Calculated properties

r2SCAN+rVV10 run on Ga4GeSb2Te (space group I-42m), at 600 K finished: median free path (heat carriers) = 56 nm, median speed (heat carriers) = 2.1 km/s, median lifetime (heat carriers) = 22 ps
LDA run on CuAuAgIn (space group I-4m2) finished: calculated band gap = 0.00 eV
r2SCAN run on ordered Ba0.75Ca0.25Mg (space group P4/mmm, tetragonal) finished: states at the Fermi level = 0.79 per eV per atom
MACE-MPA-0 (machine-learned potential) run on ZrNi6Al (space group P4/mmm, tetragonal), +3% biaxial strain in the (110) plane, other dimensions held finished: lowest optical phonon at the zone centre (negative if imaginary) = 115.1 cm⁻¹
r2SCAN+rVV10 run on C10H7Cu3I2N2S (space group C2/m, monoclinic) finished: hole mass (at 2° from a) = 1.4 m_e, hole mass (along b) = 1.9 m_e, hole mass (at 2° from the normal to the ab plane) = 28 m_e
r2SCAN run on rhombohedral Bi2Te3 finished: density = 7.29 g/cm³, energy above competing phases = -64 meV/atom, cohesive energy = 2.54 eV/atom [observed: density = 7.7 g/cm³ (rhombohedral, 293 K), cohesive energy = 2.34 eV per atom (heats of formation)]
WC run on BaCa2Zn2 (space group Cmmm, orthorhombic) finished: density of states within about 0.2 eV of the Fermi level = 0.967 states/eV per atom
v2-sregTM run on Mn3FeAl4 (space group P4/mmm), -1.5% biaxial strain in the (110) plane finished: density of states within about 0.2 eV of the Fermi level = 0.568 states/eV per atom, spin polarisation near the Fermi level = -59.50 %, largest spin moment on one atom = 2.050 μB